Formula	Space group	Case	Theory	Result
ZnNb$_{2}$Ti$_{2}$	I4/mmm	spin-orbit: if heavy	DFT (r2SCAN)	ω$_{log}$ (r2SCAN, with any SOC correction) 16.4 meV; intrinsic London penetration depth from r²SCAN, with any correction for spin-orbit coupling 53 nm; ξ$_{clean}$ (r²SCAN, incl. spin-orbit coupling correction, if any) 44 nm; r2SCAN Fermi-surface spread of the superconducting gap Δ$_{k}$, including any spin-orbit correction 37 %; λ⟨ω²⟩ (r2SCAN, with any SOC correction) 302 meV²; depairing current density J$_{d}$ of the defect-free crystal 82 MA/cm²
Tc$_{5}$Si$_{3}$	P4/mmm	spin-orbit: if heavy	DFT (r2SCAN)	ω$_{log}$ (r2SCAN, with any SOC correction) 22.3 meV; intrinsic London penetration depth from r²SCAN, with any correction for spin-orbit coupling 46 nm; ξ$_{clean}$ (r²SCAN, incl. spin-orbit coupling correction, if any) 286 nm; r2SCAN Fermi-surface spread of the superconducting gap Δ$_{k}$, including any spin-orbit correction 169 %; λ⟨ω²⟩ (r2SCAN, with any SOC correction) 340 meV²
CoScB$_{4}$	Cmmm	spin-orbit: if heavy	DFT (r2SCAN)	ω$_{log}$ (r2SCAN, with any SOC correction) 49.0 meV; λ⟨ω²⟩ (r2SCAN, with any SOC correction) 1109 meV²